Calculations on Ag2 Hg1 Se1 Si1 Te3 (space group Cm, monoclinic) with r²SCAN + spin-orbit coupling (remark: The undoped crystal's own electrons and holes change the coefficient by 10 μV/K or more up to 10¹⁸ per cm³ at 600 K and up to 10¹⁹ at 900 K, and the second set's often at heavier doping and lower temperature too. Those values, of which some even have their sign reversed, hang on the gap, and on giving electrons and holes the same relaxation time. r2SCAN usually makes a gap too narrow. HSE06 gives these bands a gap of 0.83 eV) yield a Seebeck coefficient at zero doping and 300 K with 1/τ(E) ∝ DOS(E) of -403 μV/K, a Seebeck coefficient at zero doping and 600 K with 1/τ(E) ∝ DOS(E) of -240 μV/K and a Seebeck coefficient at zero doping and 900 K with 1/τ(E) ∝ DOS(E) of -194 μV/K.
With HSE06 + spin-orbit coupling, we obtain for In2 S5 Zn2 (space group P6<sub>3</sub>mc, hexagonal) a Seebeck coefficient at zero doping and 600 K with 1/τ(E) ∝ DOS(E) of -711 μV/K and a Seebeck coefficient at zero doping and 900 K with 1/τ(E) ∝ DOS(E) of -472 μV/K.
With r²SCAN + spin-orbit coupling, we obtain for LaCeAsO2 (space group I4mm) a valence-band spin splitting Δ<sub>v</sub> of 51 meV, a coefficient α of the SOC-induced valence-band spin splitting of 0.62 eV Å and a conduction-band spin splitting of 110 meV.
Calculations on Al3 Ca3 Cu1 (space group C2/m, monoclinic) with r²SCAN yield an absorption cross section per particle volume (C<sub>abs</sub>/V) for a small sphere immersed in water, 400 to 700 nm of 30 μm²/μm³ and an absorption cross section per particle volume (C<sub>abs</sub>/V) for a small sphere immersed in water, 700 to 1350 nm of 5.0 μm²/μm³.